## K2Y2NpS6 in C2/m
r²SCAN+rVV10 results
me* (DOS): 5.7 m₀
effective DOS Nc (T = 300 K): 3.4e+20 cm⁻³
spacing of the two lowest conduction bands in the spin channel of the CBM: 0.00 eV
mh*: 10 m₀
density-of-states mass md* for holes: 11 m₀
Nv at 300 K: 8.8e+20 cm⁻³